DFT results

Task: estimate the PBE+D3(BJ) result for AlIn7Te2Se3S3 (P3m1).
Answer: cell volume 459.2 Å³ and number of formula units Z 1

Task: estimate the DFT-r2SCAN result for Ta2Mo4C3N3 (Imm2).
Answer: unit cell volume (24 atoms) 250.6 Å³

Task: estimate the rMS-RPBEl result for Sc2MoAl3 (R-3m).
Answer: volume of the unit cell (hexagonal axes, Z = 3) 331.4 Å³

Task: estimate the DFT-HSE06 result for cubic GeS (Fm-3m).
Answer: unit cell volume (Z = 4) 155.9 Å³